According to PET-OMAD-S+D3(BJ) (machine-learned potential), Bi2SbTe3 (space group P3m1) has a unit cell volume (Z = 2) of 369.7 Å³.
At the r²SCAN+rVV10 level, Hf2Se3S (space group Pmn21) shows a unit cell volume (12 atoms) of 298.7 Å³.
According to BEEF-vdW, α-stannous selenide has a volume of the unit cell (Z = 4) of 241.0 Å³ and a volume per atom of 30.13 Å³.
According to r2SCAN meta-GGA, ordered GaSb0.25P0.75 (space group P6_3mc) has a volume of the unit cell (16 atoms) of 354.8 Å³.
At the PET-OMAD-S (machine-learned potential) level, Al5NP2As2 (space group R3m) shows a volume of the conventional unit cell (hexagonal axes, 30 atoms) of 576.8 Å³.
At the r2SCAN meta-GGA level, Rh4Mn3Ti (space group P4/mmm) shows a volume of the conventional unit cell of 113.7 Å³ and a number of formula units Z of 1.
According to r2SCAN meta-GGA, Si2BP (space group R3m) has a unit cell volume (hexagonal axes, Z = 3) of 189.1 Å³.
According to DFT (PBE), MoLa2O6 (space group Ccce) has a unit-cell volume of 550.4 Å³ and a number of atoms in the cell of 36.